Simulation summary

## YCu3Sb3 (space group P63/m, No. 176)
r2SCAN+rVV10 results
decomposition energy (negative if stable): 55 meV per atom
Fermi-level density of states: 0.26 per eV per atom

## LiBi3O3SICl (space group P21/m)
r2SCAN+rVV10 results
remark: with spin-orbit coupling
decomposition energy (negative if stable): 48 meV per atom